Computed values

| Formula | Space group | Case | Method | Result | measured |
|---|---|---|---|---|---|
| Sc2W3Ge4 | P21/c | - | DFT (r2SCAN) | energy above hull 48 meV/atom; cohesive energy 5.62 eV/atom; states at Fermi level 0.34 per eV per atom; unenhanced Sommerfeld coefficient 7.11 mJ/(mol K²); density 10.43 g/cm³; formation energy with spin-orbit coupling -0.335 eV/atom | - |
| VPt12Ga3 | P4/mmm, No. 123 | - | DFT (r2SCAN) | energy above hull 4 meV/atom; cohesive energy 5.58 eV/atom; states at Fermi level 0.66 per eV per atom; unenhanced Sommerfeld coefficient 25.1 mJ/(mol K²); density 18.13 g/cm³; formation energy with spin-orbit coupling -0.468 eV/atom | - |
| Si3P4 | I-42m, No. 121 | - | r2SCAN, harmonic, at constant volume | harmonic heat capacity at 298 K by r2SCAN 141.4 J/(mol K) | - |
| La2NbO5 | C2/m, No. 12 | - | PET-MAD, harmonic, on a structure that the potential relaxed and DFT didn't | ratio of the lowest phonon gap's upper edge to its lower (1 if there is no gap) by a learned potential 1.03; zero-point energy by a learned potential 53.8 meV per atom; vibrational entropy at 298 K by a learned potential 182.4 J/(mol K) | - |
| RbPrS2 | R-3m, No. 166 | - | r2SCAN+rVV10 | isochoric heat capacity (50 K) 35.2 J/(mol K); isochoric heat capacity (100 K) 67.2 J/(mol K); isochoric heat capacity (200 K) 89.2 J/(mol K); isochoric heat capacity (298 K) 94.8 J/(mol K); isochoric heat capacity (600 K) 98.4 J/(mol K); isochoric heat capacity (1000 K) 99.2 J/(mol K) | - |
| TiTa2Rh9 | P4/mmm, No. 123 | - | DFT (r2SCAN) | energy above hull 2 meV/atom; cohesive energy 6.46 eV/atom; states at Fermi level 0.52 per eV per atom; unenhanced Sommerfeld coefficient 14.6 mJ/(mol K²); density 12.96 g/cm³; formation energy with spin-orbit coupling -0.658 eV/atom | - |
| RhCo5Ni2(100) | Pmmn, No. 59 | film thickness 4.0 Å | PBEsol+DMFT | electronic heat capacity coefficient γ 183.92 mJ/(mol K²) | - |
| ThScZn2Ga2 | P-3m1, No. 164 | - | DFT (r2SCAN) | energy above hull 1 meV/atom; cohesive energy 3.69 eV/atom; states at Fermi level 0.45 per eV per atom; unenhanced Sommerfeld coefficient 6.42 mJ/(mol K²); density 7.80 g/cm³; formation energy with spin-orbit coupling -0.590 eV/atom | - |
| beta-PbO2 | P42/mnm, No. 136 | - | DFT (r2SCAN) | energy above hull 0.0 meV/atom; cohesive energy 3.80 eV/atom; states at Fermi level 0.04 per eV per atom; unenhanced Sommerfeld coefficient 0.30 mJ/(mol K²); density 9.39 g/cm³; formation energy with spin-orbit coupling -0.877 eV/atom | cohesive energy = 3.3235 eV per atom (tetragonal, 0 K), density = 9.64 g/cm³ (plattnerite), formation enthalpy = -276.6 kJ/mol (β, tetragonal, 298 K) |
| Zn2PtO4 | Imma, No. 74 | - | DFT (r2SCAN) | vibrational entropy (50 K) 9.1 J/(mol K); vibrational entropy (100 K) 34.3 J/(mol K); vibrational entropy (200 K) 88.9 J/(mol K); vibrational entropy (298 K) 136.5 J/(mol K); vibrational entropy (600 K) 241.5 J/(mol K); vibrational entropy (1000 K) 326.9 J/(mol K) | - |
| CaMgCoF6 | P-31c | - | r2SCAN+U | vibrational entropy (50 K) 11.7 J/(mol K); vibrational entropy (100 K) 48.6 J/(mol K); vibrational entropy (200 K) 133.2 J/(mol K); vibrational entropy (298 K) 203.4 J/(mol K); vibrational entropy (600 K) 346.5 J/(mol K); vibrational entropy (1000 K) 457.2 J/(mol K) | - |
| KSrPS4 | Pnma, No. 62 | - | r2SCAN+rVV10 | isochoric heat capacity (50 K) 54.6 J/(mol K); isochoric heat capacity (100 K) 98.7 J/(mol K); isochoric heat capacity (200 K) 137.9 J/(mol K); isochoric heat capacity (298 K) 154.0 J/(mol K); isochoric heat capacity (600 K) 168.7 J/(mol K); isochoric heat capacity (1000 K) 172.2 J/(mol K) | - |